Computed values

A dilute As solute in Ni3PtSi4 (P21/m) was studied in r2SCAN, where its enthalpy of solution of As equals 0.37 eV, its ΔH_sol(As) at saturation equals 0.72 eV, its As solute misfit volume ΔV equals 3.7 Å³ and its solution enthalpy difference (at saturation minus from the element) equals 0.34 eV.